First-principles data

formula  space group  theory  result
Zn3HgS2Te2  No. 160  PBEsol  unit-cell volume (hexagonal axes) 596.3 Å³; number of atoms in the cell 24; volume per atom 24.85 Å³
Cd2KRbAs2  No. 164  PBEsol  unit-cell volume 182.2 Å³; number of atoms in the cell 6; volume per atom 30.36 Å³